Computed values

Crystal  Symmetry  Method  Result
Mg2CdCuS4  R3m  LDA  volume of the conventional unit cell (hexagonal axes, Z = 3) 406.5 Å³; volume per atom 16.94 Å³
TiRuPtAl  P4mm  r2SCAN+D3(BJ)  cell volume 56.89 Å³; number of atoms in the cell 4
ordered HfAs0.5P0.5  R3m  PBEsol  conventional cell volume (hexagonal axes) 219.6 Å³; number of atoms in the cell 12
Pd5Al  C2/m  HSE06  unit-cell volume (Z = 2) 175.6 Å³; volume per atom 14.63 Å³
Cs2PbSnCl6  P4/mmm  PET-OMat-S (machine-learned potential)  cell volume (Z = 1) 367.8 Å³
BaCrTeSe  P21/m  PBE  cell volume V 254.0 Å³; number of formula units Z 2; volume per atom 31.75 Å³
ordered Mg0.2Zn0.8O  I-4m2  MACE-MPA-0 (machine-learned potential)  unit cell volume 247.6 Å³; number of atoms in the cell 20; volume per atom 12.38 Å³
FeCoNiSi  F-43m  r2SCAN  cell volume (Z = 4) 176.6 Å³
α-sodium aluminum dioxide  R-3m  PBEsol+U  unit cell volume (hexagonal axes) 114.5 Å³; number of formula units Z 3
BiSb3Te6  R-3m  r2SCAN+rVV10  volume of the conventional unit cell (hexagonal axes) 2006 Å³; number of atoms in the cell 60
paraelectric SbSI  Pnma  r2SCAN+rVV10  cell volume 360.8 Å³; number of atoms in the cell 12
Cu3CdNiSe4  P-43m  SevenNet-0 (machine-learned potential)  cell volume 193.2 Å³; number of atoms in the cell 9
NaAgC2  P-6m2  LDA  cell volume (4 atoms) 80.82 Å³; volume per atom 20.20 Å³
ordered In0.75Al0.25As  P3m1  PBEsol  cell volume (8 atoms) 214.1 Å³
V2TaMoSi4  Pmm2  HSE06  unit-cell volume 111.9 Å³; number of formula units Z 1
Al2O3  R-3  PBEsol  cell volume V (hexagonal axes, Z = 6) 269.9 Å³; volume per atom 8.996 Å³